First-principles data

HSE run on Ga1 In1 O4 Zn1 in P2/m, Al atom occupying a Ga lattice site complexed with a vacant In site (AlGa–VIn), an ordered alloy (remark: the host may rearrange around Al_Ga–v_In(0); Al_Ga–v_In can rearrange into a lower defect; shallow levels aren't counted) finished: highest stable charge = 0 e
HSE run on diamond (C), substitutional Al dopant complexed with a substitutional P dopant (AlC–PC) (remark: shallow levels aren't counted) finished: highest stable charge = 2 e, lowest stable charge = -2 e
HSE run on zinc blende GaAs in F-43m, Cu atom occupying a Ga lattice site complexed with an O atom occupying an As lattice site (CuGa–OAs) (remark: shallow levels aren't counted) finished: highest stable charge = 0 e, lowest stable charge = -1 e
HSE run on rutile SnO2 in P42/mnm, Al on Sn's site next to Ta on Sn's site (remark: shallow levels aren't counted) finished: highest stable charge = 1 e, lowest stable charge = 0 e
HSE run on beta-Ga2O3, C atom occupying an O lattice site (CO) (remark: C_O(+5) may not be converged; shallow levels aren't counted) finished: highest stable charge = 5 e
HSE run on cubic In2O3, F atom occupying an O lattice site complexed with a Zn atom occupying an In lattice site (FO–ZnIn) (remark: shallow levels aren't counted) finished: highest stable charge = 1 e, lowest stable charge = 0 e
HSE run on α-quartz GeO2, F atom occupying an O lattice site complexed with a Si atom occupying a Ge lattice site (FO–SiGe) (remark: shallow levels aren't counted) finished: highest stable charge = 1 e